{"formula": "Sb2SSeTe", "sg": "R3m", "case": "sheet, 3 layers", "xc": "r2SCAN+D3(BJ)", "cleavage energy E_cl [J m⁻²]": 0.35}
{"formula": "HfPt₃S₃Se₅", "sg": "No. 6", "case": "2D slab, number of layers: 2", "xc": "PBE+D3(BJ)", "cleavage energy E_cl [J m⁻²]": 0.51}
{"formula": "tin(II) oxide", "sg": "No. 31", "case": "2D slab, number of layers: 2", "xc": "PET-MAD-S 1.6+D3(BJ) (machine-learned potential)", "cleavage energy E_cl [J m⁻²]": 0.33}
{"formula": "α-argentic fluoride", "case": "2D slab, number of layers: 2", "xc": "PBE+D3", "cleavage energy E_cl [J m⁻²]": 0.71}
{"formula": "Bi2Te3", "sg": "R-3m", "case": "sheet, 3 layers", "xc": "PBE+D3(BJ)", "cleavage energy E_cl [J m⁻²]": 0.46}
{"formula": "SnSSe", "sg": "No. 156", "case": "2D slab, number of layers: 2", "xc": "PET-OMAD-S+D3(BJ) (machine-learned potential)", "cleavage energy E_cl [J m⁻²]": 0.53}
{"formula": "Janus PtSSe", "sg": "No. 156", "case": "2D slab, layer number N = 1", "xc": "PBE+D3(BJ)", "cleavage energy E_cl [J m⁻²]": 0.64}
{"formula": "NbOBrI", "sg": "No. 5", "case": "2D slab, layer number N = 1", "xc": "PBE+D3(BJ)", "cleavage energy E_cl [J m⁻²]": 0.26}
{"formula": "β-gallium monosulfide", "sg": "No. 194", "case": "2D slab, layer number N = 1", "xc": "PET-OMAD-S+D3(BJ) (machine-learned potential)", "cleavage energy E_cl [J m⁻²]": 0.44}
{"formula": "Td-tungsten(IV) telluride", "case": "2D slab, number of layers: 2", "xc": "PBE+D3(BJ)", "cleavage energy E_cl [J m⁻²]": 0.58}
{"formula": "InS", "sg": "R3m", "case": "sheet, 4 layers", "xc": "PBE+D3(BJ)", "remark": "doubtful: differences from other cells or methods may come from unequal k-meshes, smearings or other settings", "cleavage energy E_cl [J m⁻²]": 0.31}
{"formula": "Bi₂Te₂Se", "sg": "No. 166", "case": "2D slab, number of layers: 2", "xc": "LDA", "cleavage energy E_cl [J m⁻²]": 0.28}